crystal, space group, case, method, lowest q = 0 optical phonon frequency ν_opt (minus sign if imaginary) [1/cm], ε∞ (isotropic average), directionally averaged long-wavelength refractive index, measured
CuAlS2, P63/mmc, "[11-20] axis strained by +2.4%, remaining dimensions unchanged", r²SCAN, 28.94, 6.170, 2.484, "unstrained CuAlS2 (chalcopyrite, I-42d): refractive index 2.4"